Simulation summary

Task: estimate the r²SCAN result for B₁₂BrCs₃H₁₂ (R3̄m) (at 300 K).
Answer: C_V/V 1.32 MJ/(m³ K) and heat-capacity-weighted phonon–phonon linewidth in per cent of frequency 3.0